First-principles data

formula, symmetry, method, result
MoO6RuSc, P4_2nm, DFT (r2SCAN), cell volume (Z = 2) 202.9 Å³
CdMgSe2, Cm, hybrid DFT (HSE06), cell volume 442.2 Å³; number of formula units Z 4
BaSc2Se5Zn, I4/mcm, hybrid DFT (HSE06), cell volume 838.5 Å³; number of formula units Z 4
Pb3Hg2S5, I4/mmm, DFT (r2SCAN), cell volume 493.1 Å³; number of atoms in the cell 20
VFe2, I4/mmm, DFT (r2SCAN), cell volume (Z = 2) 73.68 Å³; volume per atom 12.28 Å³
(H3O)2SnCl6·8H2O, P21/c, r²SCAN+rVV10, cell volume (Z = 2) 857.2 Å³; volume per atom 10.99 Å³
SrAg2Se2, P-3m1, PET-MAD-S 1.6 (machine-learned potential), cell volume (Z = 1) 124.8 Å³
CoNi3Si2, P2_1/m, PET-OMat-S (machine-learned potential), cell volume 130.5 Å³; number of atoms in the cell 12